Y-Co-Zn compound YCoZn$_{4}$ (space group F-43m) / r2SCAN meta-GGA / Y 4d electron count per atom (filled states): 2.9 / occupied Y 4d band center relative to the Fermi level: -2.65 eV / Co 3d electron count per atom (filled states): 7.9 / occupied Co 3d band center relative to the Fermi level: -1.89 eV / Zn 3d electron count per atom (filled states): 9.9 / occupied Zn 3d band center relative to the Fermi level: -7.90 eV
Li2NiMn2AlO8 (space group P212121) / PBEsol+DMFT at 600 K / smaller of the magnetic-ion shares of the valence and conduction band edge states in DMFT, taken as 0 when no gap exists or a wide band sets it: 41 %
interface between amorphous Ga$_{0.9}$La$_{0.1}$O$_{1.5}$ and GaN / r2SCAN with hybrid band edges (remark: a learned potential made the glass) / VBO (GaN relative to Ga$_{0.9}$La$_{0.1}$O$_{1.5}$): 1.162 eV
cesium cadmium bromide Cs$_{2}$CdBr$_{4}$ (space group P2$_{1}$/c) / r2SCAN+rVV10 shifted to the HSE06 gap / long-wavelength index of refraction: 1.74 / electronic dielectric constant: 3.01 / refractive index at 589 nm: 1.77 / birefringence in the long-wavelength limit: 0.027 / double refraction for 589 nm light: 0.029 / Abbe number (ν$_{d}$): 31
Mo$_{4}$WS$_{5}$Se$_{5}$ (space group Cm), isolated sheet, 2-layer / rev-vdW-DF2 (remark: doubtful) / surface electron affinity: 4.40 eV
barium bismuth sulfide Ba$_{4}$Bi$_{2}$S (space group C2/m) / r2SCAN+rVV10 / size of the S NMR quadrupolar coupling C$_{Q}$: 3.43 MHz / highest pure quadrupole resonance frequency of sulfur: 1.73 MHz
HgCu$_{2}$SiSe$_{4}$ (space group I-42m) / PET-OMat-S (machine-learned potential) / formation energy from the elements: -0.28 eV per atom
silver indium aluminum selenide Ag$_{2}$InAlSe$_{4}$ (space group I-4), T/K = 300 / r2SCAN+rVV10 / force from third-order IFCs as % of that from second-order IFCs at classical thermal displacements: 22 / percentage of the inverse lifetime of heat-carrying phonons due to four-phonon collisions: 38 / tunnelling contribution as a percentage of thermal conductivity: 24